When B2NP (#115) (-0.5% uniaxial strain along [001]) is calculated with r2SCAN, the calculated energy gap is 0.68 eV.
When the (110) facet of ZnBeSe2 (#122) (9.7 Å film) is calculated with PBE, the VBM depth below vacuum is 5.86 eV.